First-principles data

crystal	symmetry	system	method	remark	result
Al6CuNi5	Cmmm, no. 65	-	r2SCAN	-	heat of formation -0.6 eV per atom
C32H34Cl4O6W2	P-1, no. 2	-	r2SCAN+rVV10	-	per-atom electron population of the occupied W(5d) states 4.7; tungsten 5d band centre (filled states only, valence band top at zero) -3.46 eV; per-atom electron population of the occupied H(1s) states 0.6; hydrogen 1s band centre (filled states only, valence band top at zero) -5.76 eV; per-atom electron population of the occupied C(2p) states 2.8; carbon 2p band centre (filled states only, valence band top at zero) -5.62 eV
AlNi4	I4/m, no. 87	-	r2SCAN	-	K0 201 GPa
InN5Sc2Y2	I4mm, no. 107	-	HSEsol	-	electron effective mass m* 0.27 m₀
MgPbSeTe	P2/m, no. 10	-	r2SCAN	-	electron effective mass m* 0.22 m₀
AuK2S4Ta	Fddd, no. 70	-	r2SCAN+rVV10	-	electron effective mass m* 1.20 m₀
BaGaGe	P63/mmc, no. 194	-	r2SCAN	-	wavelength of the reflectance dip 480 nm; minimum reflectance of the dip 37 %
Fe3O8RhZn2	R-3m, no. 166	-	r2SCAN+U	-	average self-force constant of Zn 159 N/m; average self-force constant of Fe 240 N/m; average self-force constant of Rh 495 N/m; average self-force constant of O 213 N/m
BaBiHgRb	F-43m, no. 216	-	r2SCAN	-	volumetric mass density 6.720 g cm⁻³; mean nearest-neighbour (NN) spacing 3.702 Å; lattice parameter along the a axis 8.550 Å; mean bond length between the Rb site and its 8 nearest neighbours 3.702 Å
C6H10Cu4I4N8S2	P-1, no. 2	-	r2SCAN+rVV10 shifted to the HSE06 gap	-	refractive index in the long-wavelength limit 1.98; ε∞ 3.93; real refractive index (589 nm) 2.05; birefringence in the long-wavelength limit 0.140; Δn(589 nm) 0.153; Abbe number 18
paracelsian-type Ga2O8Si2Sr	-	substitutional P on the Si site (PSi), site multiplicity 4, Wyckoff letter e, coordinates 0.45 0.7 0.06	r2SCAN with HSE06 band edges	further charges may be stable	ZPL energy for hole capture by the 0 charge state 5.06 eV; reorganization energy for hole capture by the q = 0 defect 2.41 eV; mean energy of the phonons coupled to hole capture by a centre of charge 0 54 meV; S (Huang–Rhys, lower bound) for h⁺ capture at q = 0 44.6; classical barrier height Eb for nonradiative h⁺ capture at q = 0 0.72 eV; emission peak energy for radiative hole capture in charge state 0 2.64 eV
Hf2NbAl	P4/mmm	-	r2SCAN	-	heat of formation -0.2 eV per atom
Mo2Ni8Pd	C2/m	-	r2SCAN	-	Vzz(Mo) 1.17 ×10²¹ V/m²; EFG asymmetry (Mo) 0.99; magnitude of CQ(Mo) 0.621 MHz; highest zero-field quadrupole resonance frequency of the Mo nuclei 0.165 MHz; Vzz(Pd) 1.80 ×10²¹ V/m²; EFG asymmetry (Pd) 0.93
CdCu2S2Se2Si	C2, no. 5	-	r2SCAN	-	average Bader charge of Cu 0.48 e; average Bader charge of Cd 0.89 e; average Bader charge of Si 2.38 e; average Bader charge of Se -0.96 e; average Bader charge of S -1.15 e
half-Heusler HfPdSn	-	-	r2SCAN	-	shear modulus of elasticity 64.6 GPa; elastic modulus (E) 167 GPa; Poisson's ratio σ 0.29; volumetric mass density 10.6 g cm⁻³; K 135 GPa; universal anisotropy factor AU 0.17
Cu2Ir2Si4Y3	Immm, no. 71	-	r2SCAN	-	imaginary part of the interband dielectric function at 3 eV 10; imaginary part of the interband dielectric function at 5 eV 9.9